First-principles data

orthorhombic strontium zirconium selenide (SrZrSe3) in Pnma, No. 62 by HSE06 → theoretical direct band gap 0.75 eV, theoretical band gap including spin-orbit coupling 0.71 eV
monoclinic Ba2F4MoO3 in Cc, No. 9 by HSE06 → theoretical direct band gap 4.70 eV, theoretical band gap including spin-orbit coupling 4.69 eV